DFT results

compound; symmetry; theory; result
Ti₃In; No. 63; PBEsol; "volume of the conventional unit cell 278.7 Å³; number of atoms in the cell 16"
ZnGe₂O₅; No. 63; SevenNet-l3i5 (machine-learned potential); "unit cell volume 358.2 Å³; number of formula units Z 4"